Simulation summary

Within PET-OMAD-S (machine-learned potential), orthorhombic AlGa2N3 (space group No. 20) is found to have a unit cell volume of 265.8 Å³ and a number of atoms in the cell of 24.

orthorhombic HgYCsSe3 (space group No. 63) was studied in revPBE, where its conventional cell volume equals 828.5 Å³, its number of formula units Z equals 4 and its volume per atom equals 34.52 Å³.

Within r2SCAN+rVV10, rhombohedral Mo2Sb2O11 (space group No. 155) is found to have a volume of the unit cell (hexagonal axes) of 643.5 Å³ and a number of formula units Z of 3.

orthorhombic MoNb4Ta (space group No. 65) was studied in DFT-PBEsol, where its unit cell volume (12 atoms) equals 205.2 Å³.

rhombohedral Ba3SiS2O3 (space group No. 160) was studied in r2SCAN+D3(BJ), where its cell volume (hexagonal axes) equals 626.2 Å³ and its number of atoms in the cell equals 27.

monoclinic HgLi2GeS2Se2 (space group No. 5) was studied in optB88-vdW, where its cell volume equals 374.6 Å³, its number of formula units Z equals 2 and its volume per atom equals 23.41 Å³.

PtSeTe (space group P3m1) was studied in DFT-PBEsol, where its volume of the unit cell equals 65.40 Å³, its number of atoms in the cell equals 3 and its volume per atom equals 21.80 Å³.

Within DFT-r2SCAN, CaTlSbBr2Cl4 (space group C2) is found to have a unit cell volume (Z = 2) of 614.2 Å³.

Within PET-MAD-S 1.6+D3(BJ) (machine-learned potential), trigonal MoSSe (space group No. 164) is found to have a conventional cell volume of 115.5 Å³ and a number of formula units Z of 2.

monoclinic NbLuO4 (space group No. 12) was studied in DFT-PBEsol, where its cell volume (24 atoms) equals 351.5 Å³ and its volume per atom equals 14.65 Å³.

trigonal SnCr3C6SbTe2 (space group No. 156) was studied in DFT-r2SCAN, where its unit cell volume equals 243.0 Å³ and its number of formula units Z equals 1.

chalcopyrite InAgSe2 was studied in DFT-HSE06, where its volume of the conventional unit cell (Z = 4) equals 452.5 Å³.

Within PET-OMat-S (machine-learned potential), trigonal AlGa2Sb3 (space group No. 156) is found to have a cell volume (Z = 1) of 180.5 Å³.

Within DFT-r2SCAN, monoclinic GaInMo2O8 (space group No. 5) is found to have a volume of the conventional unit cell of 263.9 Å³ and a number of formula units Z of 2.

Within CHGNet 0.3.0 (machine-learned potential), beta-quartz GeO2 (space group P6222) is found to have a cell volume V (9 atoms) of 151.4 Å³ and a volume per atom of 16.82 Å³.

trigonal MoBS3 (space group No. 164) was studied in r2SCAN+rVV10, where its conventional cell volume (10 atoms) equals 162.8 Å³.

Ca2SiGe3O10 (space group P-1) was studied in r2SCAN+rVV10, where its volume of the conventional unit cell (16 atoms) equals 173.2 Å³ and its volume per atom equals 10.83 Å³.

Within r2SCAN+rVV10, monoclinic GdCe3SrRb7S12 (space group No. 3) is found to have a cell volume V of 704.6 Å³ and a number of formula units Z of 1.

orthorhombic Al4RhRu3 (space group No. 65) was studied in DFT-PBEsol, where its volume of the unit cell equals 210.5 Å³ and its number of atoms in the cell equals 16.

Within DFT-r2SCAN, orthorhombic FeTi3O6 (space group No. 36) is found to have a unit cell volume (40 atoms) of 388.8 Å³.

Within DFT (LDA), CaBe2P2 (space group P-3m1) is found to have a unit cell volume (5 atoms) of 75.75 Å³.

Within DFT (LDA), tetragonal MnZrSr2O6 (space group No. 123) is found to have a conventional cell volume of 122.7 Å³, a number of formula units Z of 1 and a volume per atom of 12.27 Å³.

Zn5S3Se2 (space group Imm2) was studied in PET-MAD-S 1.6 (machine-learned potential), where its unit cell volume equals 416.1 Å³ and its number of formula units Z equals 2.

Within rVV10, monoclinic SnAs (space group No. 12) is found to have a cell volume V of 703.9 Å³ and a number of formula units Z of 12.

Within HSEsol, orthorhombic Fe2LaC2 (space group No. 69) is found to have a volume of the unit cell (Z = 4) of 237.9 Å³.

Within r2SCAN+D3(BJ), cubic Ca3AsBr3 (space group No. 221) is found to have a volume of the unit cell of 203.6 Å³ and a number of atoms in the cell of 7.

Sm4N2S3 (space group C2/m) was studied in DFT-r2SCAN, where its unit cell volume equals 411.3 Å³ and its number of atoms in the cell equals 18.

Within DFT-PBEsol, Cr (space group Im-3m) is found to have a conventional cell volume of 22.25 Å³ and a number of atoms in the cell of 2.

inverse trirutile WCr2O6 was studied in DFT-PBE, where its unit cell volume equals 189.2 Å³ and its number of formula units Z equals 2.

Within DFT-PBEsol, cubic Li (space group No. 229) is found to have a cell volume (2 atoms) of 40.33 Å³.

Within DFT-HSE06, orthorhombic Cd2SiO4 (space group No. 70) is found to have a volume of the unit cell (56 atoms) of 706.2 Å³.

Within DFT-PBEsol, ZrSn2 (space group P6422) is found to have a unit cell volume of 198.2 Å³ and a number of atoms in the cell of 9.